Calculated properties

- Fr2(O2)F6 (P1): r2SCAN shifted to the HSE06 gap long-wavelength refractive index 1.82, high-frequency dielectric constant ε∞ 3.31, real part of the complex refractive index at 589 nm 1.98, optical birefringence (λ → ∞) 0.601, Δn at 589 nm 0.787, νd 5.1